Computed values

In experiments on Li2CN2 (I4/mmm), the density is 1.51 g/cm³ (tetragonal). r²SCAN+rVV10 gives Li2CN2 (I4/mmm) a ρ of 1.56 g/cm³, an E_hull (compound itself excluded from the hull) of -354 meV per atom and a crystal binding energy relative to isolated atoms of 4.89 eV atom⁻¹.

DFT-r2SCAN gives TiTa2Ru5B2 (P4/mbm) a principal component of the electric field gradient at the titanium site of -0.96 ×10²¹ V/m², an asymmetry parameter of the electric field gradient at Ti of 0.00, a Ti quadrupolar coupling constant CQ (absolute value) of 5.75 MHz, a highest nuclear quadrupole resonance frequency of titanium of 1.23 MHz, a principal component of the electric field gradient at the tantalum site of 7.70 ×10²¹ V/m² and an asymmetry parameter of the electric field gradient at Ta of 0.71.

r²SCAN shifted to the HSE06 gap gives SrTiH5 (Pnma) a refractive index n (λ → ∞) of 2.43, a high-frequency dielectric constant of 5.93, a refractive index at a wavelength of 589 nm of 3.36, a birefringence Δn at long wavelengths of 0.765, a birefringence at 589 nm of 2.519 and a direct optical absorption onset E_onset at 1 μm⁻¹ of 1.87 eV.

HSE06+SOC predicts that holes in the valence band of MgCdZn2Te4 (I-42m) has a Seebeck coefficient at 300 K and a carrier concentration of 1e+18 cm⁻³ of 464 μV/K, a Seebeck coefficient at 300 K and a carrier concentration of 1e+19 cm⁻³ of 277 μV/K, a Seebeck coefficient at 300 K and a carrier concentration of 1e+20 cm⁻³ of 118 μV/K and a Seebeck coefficient at 300 K and a carrier concentration of 1e+21 cm⁻³ of 34 μV/K.

DFT-r2SCAN predicts that Cs2Pt(CN)4Cl2 (C2/c) has a CBM effective mass of 4.20 mₑ.

PET-OMat-S (machine-learned potential) gives HfNb (P2_1/m) (remark: without LO-TO splitting) a top zone-centre optical mode of 174 cm^-1.

DFT-r2SCAN predicts that SrPtIn2 (Cmcm) has a Sr 4d PDOS at EF (states/eV/Sr atom) of 0.34, a Pt 5d PDOS at EF (states/eV/Pt atom) of 0.18, an In 5s PDOS at EF (states/eV/In atom) of 0.056 and an In 5p PDOS at EF (states/eV/In atom) of 0.43.

DFT (LDA) predicts that NaLiSn2Br6 (R3) has a CBM effective mass of 0.81 mₑ.

MACE-MPA-0 (machine-learned potential) predicts that Sr2Ag4Ga2SnSi (C2) has a B0 of 49 GPa.

HSE06+SOC gives holes in the valence band of CdGa4Sb4Se (R3m) a Seebeck coefficient at 300 K and a carrier concentration of 1e+18 cm⁻³ of 312 μV/K, a Seebeck coefficient at 300 K and a carrier concentration of 1e+19 cm⁻³ of 132 μV/K and a Seebeck coefficient at 300 K and a carrier concentration of 1e+20 cm⁻³ of 46 μV/K.

r²SCAN shifted to the HSE06 gap gives K2ZnPt2O6 (C2/m) a n(589 nm, E ⊥ ab) of 1.98, a RI at 589 nm (along a) of 2.30 and a b-axis refractive index at 589 nm of 2.30.

r²SCAN+rVV10 predicts that Rb2K3AgBr6 (C2/m) has an energy above hull (E_hull) of 46 meV per atom, a crystal binding energy relative to isolated atoms of 3.06 eV atom⁻¹ and a ρ of 3.51 g/cm³.